DFT (LDA) run on AlGaP2 in P-4m2 finished: mixing energy relative to GaP and AlP in the F-43m structure = 2.741 meV/atom
DFT-PBEsol run on zirconium silicon selenide (ZrSiSe) in P4/nmm finished: density ρ = 6.10 g/cm^3, total DOS at the Fermi energy = 0.13 per eV per atom; vs experiment: density 5.98 g/cm³ (tetragonal, X-ray density)
PBEsol+DMFT at 600 K with a fixed double counting run on Lu2Mn3Si5 in P4/mnc, double counting: fixed, kelvin: 600 finished: DMFT magnetic-ion character of the band-edge states (lesser of the two edge values, 0 if there is no gap or a broad band defines it) = 0.0 %, average long-lived magnetic moment of the Mn atoms from DMFT = 1.0 Bohr magnetons
DFT-HSE06 run on Si3H, ultrathin sheet, outermost H replaced by F finished: valence band maximum below the vacuum level = 7.30 eV